Computed values

We ran PET-OMAD-S (machine-learned potential) on CaPd2P2 in Fmmm and found that its cell volume (Z = 4) is 325.5 Å³ and its volume per atom is 16.28 Å³.
When Mg3 Pt2 Y4 in P2/m is calculated with DFT-r2SCAN, the unit cell volume (Z = 1) is 227.5 Å³ and the volume per atom is 25.28 Å³.
When SiS2-type beryllium bromide is calculated with SevenNet-l3i5+D3(BJ) (machine-learned potential), the unit cell volume is 308.0 Å³ and the number of atoms in the cell is 12.
We ran DFT (LDA) on Th2FeN3 in Immm and found that its unit cell volume is 161.3 Å³ and its number of formula units Z is 2.
We ran SevenNet-0 (machine-learned potential) on Al1 As2 In3 N2 in C2 and found that its cell volume V is 324.2 Å³ and its number of formula units Z is 2.
We ran DFT-r2SCAN on Ir1 Pd3 Sc2 Si4 in P-4m2 and found that its unit-cell volume is 159.2 Å³ and its number of atoms in the cell is 10.
We ran rev-vdW-DF2 on Pb2CdS2Se in P-3m1 and found that its cell volume V is 155.3 Å³, its number of formula units Z is 1 and its volume per atom is 25.88 Å³.
We ran DFT-PBEsol on B6 Mn5 in Cmmm and found that its cell volume is 172.3 Å³ and its number of atoms in the cell is 22.